Simulation summary

Calculations on Ac3ZnFe2O9 (#164) with DFT (r2SCAN) yield an average spin moment per Fe atom including induced moments of 4.48 μB.

With r2SCAN+U, we obtain for FeTiO3 (#9) an average spin moment per Fe atom including induced moments of 4 μB.

With r2SCAN+U+rVV10, we obtain for K3Tl3VBr8 (#166) an average spin moment per V atom including induced moments of 3 μB.

Calculations on LiSrCrF6 (#149) with r2SCAN+U yield an average spin moment per Cr atom including induced moments of 3 μB.